Simulation summary

## rhombohedral Fe6CoRu (space group #166)
r²SCAN results
electrons per atom (filled shells, Fe 3d): 6.7
band centre from the Fermi level (filled shells, Fe 3d): -2.44 eV
electrons per atom (filled shells, Co 3d): 7.7
band centre from the Fermi level (filled shells, Co 3d): -2.55 eV
electrons per atom (filled shells, Ru 4d): 7.5
band centre from the Fermi level (filled shells, Ru 4d): -2.53 eV